First-principles data

YMnRuC2 [I-4m2] / HSE06 hybrid DFT / theoretical band gap 0.00 eV
PmAl2Ge2 [P-3m1] / r2SCAN meta-GGA / resistivity at 300 K of a square wire 8 nm wide in r2SCAN 24.8 μΩ cm